ordered Hf₀.₂₅Zr₀.₇₅O₂ [P1̄] was studied in r2SCAN, where its cell volume (24 atoms) equals 281.8 Å³.

Cr2CN [P-6m2] was studied in PBE, where its cell volume (4 atoms) equals 32.52 Å³.

AgZnBSe₃ [C222₁] was studied in r2SCAN+rVV10, where its cell volume (24 atoms) equals 481.0 Å³.

Within HSE06, Na₄HClBr₂ [P2/m] is found to have a cell volume (Z = 1) of 185.0 Å³.

Cd2BeS2Te [P3m1] was studied in r2SCAN+D3(BJ), where its cell volume equals 145.1 Å³ and its number of formula units Z equals 1.

Ho2MgSi2 [P4/mbm] was studied in r2SCAN, where its cell volume equals 212.5 Å³ and its number of atoms in the cell equals 10.

Within r2SCAN0, lutetium oxide (Lu₂O₃) [C2/m] is found to have a cell volume (20 atoms) of 257.4 Å³.

Ga₂AlN₃ [P3m1] was studied in PET-OMAD-S (machine-learned potential), where its cell volume equals 66.51 Å³ and its number of formula units Z equals 1.

Bi(IO3)(SeO3) [P21/c] was studied in r2SCAN+rVV10, where its cell volume equals 551.9 Å³ and its number of formula units Z equals 4.

SnIrO₄ [I4₁md] was studied in r2SCAN+rVV10, where its cell volume (Z = 4) equals 272.2 Å³.

Within PET-OMAD-S (machine-learned potential), Sn₂ZrTiO₆ [P4/mmm] is found to have a cell volume of 130.0 Å³, a number of atoms in the cell of 10 and a volume per atom of 13.00 Å³.

Within PBE, HoOsB₂ [Pnma] is found to have a cell volume (16 atoms) of 198.4 Å³.

Within r2SCAN+SOC, LuSc₂S₃ [P3̄m1] is found to have a cell volume (6 atoms) of 109.3 Å³.

Within PBE, TbCo₆Si₆ [P6/mmm] is found to have a cell volume of 161.6 Å³ and a number of atoms in the cell of 13.

Within HSE06, Na₂CoS₂ [Ibam] is found to have a cell volume (Z = 4) of 418.8 Å³ and a volume per atom of 20.94 Å³.

Ag2BiSbSe4 [Imma] was studied in r2SCAN, where its cell volume equals 780.8 Å³, its number of atoms in the cell equals 32 and its volume per atom equals 24.40 Å³.

Na3Dy4Cu24AuO32 [Im-3] was studied in r2SCAN+U, where its cell volume (128 atoms) equals 1371 Å³.

LaY₃Pt₈ [P3m1] was studied in r2SCAN, where its cell volume equals 229.3 Å³ and its number of formula units Z equals 1.

Within OFR2, NpAsSe [P4/nmm] is found to have a cell volume (Z = 2) of 131.6 Å³.

Zr4CN3 [Pm-3m] was studied in r2SCAN, where its cell volume (8 atoms) equals 98.40 Å³.

manganese(III) oxide (Mn₂O₃) [C2/c] was studied in r2SCAN+U, where its cell volume (20 atoms) equals 207.6 Å³.

Within PET-OMat-S+D3(BJ) (machine-learned potential), half-Heusler HfIrAs [F4̄3m] is found to have a cell volume (Z = 4) of 224.5 Å³.

Within r2SCAN+rVV10, AlVO₃ [Pm3̄m] is found to have a cell volume of 46.11 Å³ and a number of formula units Z of 1.

Hf₄PbGeAs₆ [I4̄2m] was studied in LDA, where its cell volume equals 450.9 Å³, its number of atoms in the cell equals 24 and its volume per atom equals 18.79 Å³.

Within PBE, KClF₂ [R3̄m] is found to have a cell volume (hexagonal axes) of 292.8 Å³, a number of formula units Z of 3 and a volume per atom of 24.40 Å³.

Within r2SCAN, half-Heusler lithium zinc arsenide [F4̄3m] is found to have a cell volume (Z = 4) of 206.0 Å³.

HfCoP [P6̄m2] was studied in MS-B86bl, where its cell volume (3 atoms) equals 42.25 Å³.

Au₂CuSn₄ [R3̄m] was studied in HSE06, where its cell volume (hexagonal axes) equals 478.9 Å³ and its number of formula units Z equals 3.

Within r2SCAN, ordered InP₀.₅As₀.₅ [Pmc2₁] is found to have a cell volume (8 atoms) of 216.7 Å³ and a volume per atom of 27.08 Å³.

RbICl2 [R-3m] was studied in HSE03, where its cell volume (hexagonal axes) equals 422.9 Å³, its number of atoms in the cell equals 12 and its volume per atom equals 35.24 Å³.

Within PBEsol, Rb₄HFBr₂ [P2/m] is found to have a cell volume of 250.5 Å³, a number of formula units Z of 1 and a volume per atom of 31.31 Å³.

Within r2SCAN+rVV10, Cs₂CuInCl₆ [P6₃mc] is found to have a cell volume of 537.6 Å³ and a number of atoms in the cell of 20.